Simulation summary

When AgCu (P4/mmm, tetragonal) (uniaxial strain ε = -2% along [100]) is calculated with MN12-SX (remark: doubtful: the k-mesh, or the interpolation on it, may be too coarse), the electronic density of states near the Fermi level (within about 0.2 eV) is 0.232 states/eV per atom. We ran r2SCAN+rVV10 with HSE06 band edges on P21/c ZnAs2(100) on Fm-3m HgF2(100) and found that its VBO (ZnAs2 − HgF2) is 2.15 eV and its CBO (ZnAs2 − HgF2) is 0.545 eV. When a neutral scandium vacancy (V_Sc) in MgN4ScZr2 (Imma, orthorhombic) (Sc-rich) is calculated with r2SCAN meta-GGA, the unrelaxed defect formation energy is 6.03 eV and the total moment difference (final − initial) is 0.0 μB. When FeLi2O4Sn (C2/c, monoclinic) is calculated with r2SCAN+U, the largest on-site spin moment (sphere-integrated) is 3.42 μB and the energy of the lowest competing magnetic order relative to the lowest altermagnetic order is -2.6 meV per magnetic atom. When Bi4MgO9 (P2/c, monoclinic) is calculated with r2SCAN shifted to the HSE06 gap, the calculated absorption edge offset above Eg is 0.19 eV, the photon energy hν at the 10 per micron onset of direct absorption is 2.91 eV, the direct optical absorption coefficient α at λ = 589 nm is 0.00 per μm and the photovoltaic efficiency limit of a 0.5 μm film from direct optical transitions is 9.7 %. We ran r2SCAN meta-GGA on Cs2RbSiF7 (Cmmm) and found that its electron effective mass for density of states calculations is 0.47 m₀, its electron effective density of states (Nc) at 300 K is 8.1e+18 cm⁻³, its energy separation to the next conduction band is 0.90 eV, its effective mass of a hole (m*h) is 2.5 m₀, its hole DOS effective mass is 11 m₀ and its VB effective density of states at 300 K is 8.9e+20 cm⁻³. When Ba2La2O2Se3 (C2/m, monoclinic) is calculated with DFT (PBEsol), the Debye temperature from elastic constants is 221.5 K. When the BAs(001)/Hf5Ge3 interface is calculated with r2SCAN meta-GGA, the areal energy density of the interface is 0.72 J/m^2. We ran HSE06+D3 on Br6Cu2Te (R-3, rhombohedral) (uniaxial strain ε = -2.4% along [1-100]) and found that its lowest Γ-point phonon frequency excluding acoustic modes (imaginary reported as negative) is 37.14 cm^-1. We ran r2SCAN+rVV10 on H3S2Tl (P-1, triclinic) and found that its Vzz at the Tl nucleus is 17.2 ×10²¹ V/m² and its thallium electric field gradient (EFG) asymmetry parameter is 0.70. When HoP5 (P2_1/m, monoclinic) is calculated with HSE06 hybrid DFT, the undoped conductivity σ divided by scattering time τ at 300 K is 3.4e-06 ×10¹⁸ per Ω m s, the undoped conductivity σ divided by scattering time τ at 600 K is 0.0061 ×10¹⁸ per Ω m s and the undoped conductivity σ divided by scattering time τ at 900 K is 0.099 ×10¹⁸ per Ω m s. We ran r2SCAN+rVV10 on C20H18N4O12S2 (P-1, triclinic) and found that its shortest H–O bond length is 0.99 Å, its shortest H–N bond length is 1.03 Å, its shortest C–H bond length is 1.07 Å, its shortest C–O bond length is 1.24 Å, its shortest C–N bond length is 1.34 Å and its minimum C–C interatomic distance is 1.37 Å.